We ran r2SCAN on a MgCr3N4(012) slab in No. 11 and found that its work function is 4.1 eV.
When the (001) surface of Sr2YRhO6 in P21/c (ending in 2 O over YRh) is calculated with r2SCAN, the work function is 4.4 eV.
We ran r2SCAN+D3(BJ)-ATM on a Ti4In3(10-10) slab in No. 176 (13.8 Å film) and found that its work function is 3.7 eV.
We ran r2SCAN+rVV10 on a disilicon carbide(100) slab in No. 119 (9.7 Å film) (remark: doubtful: the k-mesh, or the interpolation on it, may be too coarse) and found that its work function is 4.6 eV.
We ran r2SCAN on the (0001) surface of anti-CdI2-type Ti2O in P-3m1 and found that its work function is 4.5 eV.
We ran r2SCAN on a B2 MnNi(110) slab and found that its work function is 4.6 eV.
When a Sc2Ir5SiB2(311) slab in No. 127 (terminated by 2 Ir, with B beneath) is calculated with r2SCAN, the work function is 4.6 eV.
We ran r2SCAN on a Ca4YIn5(100) slab in No. 123 (terminated by In (out of 5 In), with Ca4Y beneath) and found that its work function is 3.3 eV.
We ran r2SCAN+D4 on a TaSi2P4(0001) slab in No. 160 and found that its work function is 5.4 eV.
We ran PBEsol on the (100) surface of CoPd3Ni4 in I4/mmm (7.4 Å film) and found that its work function is 5.0 eV.
When a slab model of the (001) surface of YScSb2 (about 8 Å thick ({110} on the underlying cubic axes), with Bi for the outermost Sb) is calculated with HSE06 (remark: doubtful: this k-mesh is coarse for a metal), the work function is 4.0 eV.
We ran r2SCAN on a TlCu4Te3(001) slab in No. 47 and found that its work function is 3.7 eV.
We ran BLYP on the (110) surface of Co3Pt2Al in P4/mmm (7.6 Å film) and found that its work function is 4.3 eV.
When a Cu2MgSnTe4(103) slab in No. 82 (Sn-terminated, with Te beneath) is calculated with r2SCAN+rVV10, the work function is 4.9 eV.
When a (001) film of TiNiCu2 (about 10 Å thick ({001} on the underlying tetragonal axes), with Al for the outermost Cu) is calculated with PBEsol, the work function is 3.4 eV.
When a FeCr2Te4(100) slab in No. 12 (terminated by a half-occupied layer of Fe, with 2 Te beneath) is calculated with r2SCAN, the work function is 4.4 eV.
We ran r2SCAN on an orthorhombic diruthenium trisilicide(110) slab (Si-terminated, with Si and 2 Ru beneath) and found that its work function is 4.7 eV.
When a MgNi5B2(110) slab in No. 71 (no spin) is calculated with r2SCAN, the work function is 4.3 eV.
We ran r2SCAN on a SrMo6Se4S4(100) slab in No. 1 (terminated by a half-occupied layer of Sr, with Se beneath) and found that its work function is 3.9 eV.
We ran r2SCAN on a ZrSb(010) slab in No. 63 (Sb-terminated, with 2 Sb beneath) and found that its work function is 4.5 eV.
We ran r2SCAN on a Ti3SnN2(0001) slab in No. 194 and found that its work function is 4.9 eV.
We ran r2SCAN on the (10-11) surface of BaAg5 in P6/mmm (ending in Ag over Ag and BaAg2) and found that its work function is 3.8 eV.
We ran r2SCAN on a SrCu2Si(10-11) slab in No. 166 (Sr-terminated, with Cu beneath) and found that its work function is 2.4 eV.
When a skutterudite NiSb3(100) slab (Sb-terminated, with Sb and Ni beneath) is calculated with r2SCAN, the work function is 4.6 eV.